r2SCAN+rVV10 gives LiNiP (P4/nmm) a ρ of 4.08 g/cc, a cohesive energy Ec of 4.00 eV/atom and a N(EF) of 0.64 per eV per atom.